When ZrPd4Al3 (space group R-3m) is calculated with HSE06, the density of states within about 0.4 eV of the Fermi level is 0.406 states/eV per atom.
We ran r2SCAN on ScCuSnS3 (space group Ama2) and found that its mean electron mass is 0.55 m_e.